DFT results

crystal; symmetry; method; result
tetragonal BeZnSi₂Sb₄; I4̄, no. 82; PET-MAD-S 1.6 (machine-learned potential); "unit-cell volume (Z = 2) 415.5 Å³; volume per atom 25.97 Å³"
orthorhombic ordered Pt₂Ge₀.₅Si₀.₅; Pmn2₁, no. 31; GGA-PBEsol; cell volume (12 atoms) 178.6 Å³
orthorhombic Sc₂AgLi; Cmcm, no. 63; r²SCAN; "volume of the unit cell 322.8 Å³; number of atoms in the cell 16"
TaW2Si6; C222; r²SCAN; "volume of the unit cell 246.1 Å³; number of formula units Z 2"
trigonal LaGaSi₂; P3̄m1, no. 164; optPBE-vdW; "volume of the conventional unit cell 177.1 Å³; number of formula units Z 2"
Ba2NiAlF9; P21; PBE+U; unit cell volume (26 atoms) 376.2 Å³
tetragonal MoWPt₃Au₃; I4mm, no. 107; GGA-PBE; volume of the unit cell (Z = 4) 528.6 Å³
Ti3Re; Immm; r²SCAN; "cell volume (Z = 2) 129.7 Å³; volume per atom 16.21 Å³"